{"formula": "Th₂GaP", "sg": "Cmcm, No. 63", "xc": "hybrid DFT (HSE06)", "computed band-gap energy [eV]": 0.00}
{"formula": "W₃MnRh₄", "sg": "Pmm2, No. 25", "xc": "DFT (r2SCAN)", "computed band-gap energy [eV]": 0.00}